## Mn2FeSn3 (Cmmm), (001) surface
RPBE results
adsorption energy of H by RPBE: -0.47 eV
adsorption energy of N by RPBE: -0.62 eV
adsorption energy of H less that of N by RPBE: 0.15 eV

## PdRh(0001) slab (R-3m, #166)
RPBE results
adsorption energy of H by RPBE: -0.22 eV
adsorption energy of O by RPBE: 1.65 eV
adsorption energy of H less that of O by RPBE: -1.87 eV

## Al7Hf6(0001) slab (R-3m, #166)
RPBE results
adsorption energy of H by RPBE: -0.52 eV

## Co4Pt5 (I4/mmm), (301) surface
RPBE results
adsorption energy of H by RPBE: -0.35 eV
adsorption energy of OH by RPBE: -0.20 eV
adsorption energy of H less that of OH by RPBE: -0.15 eV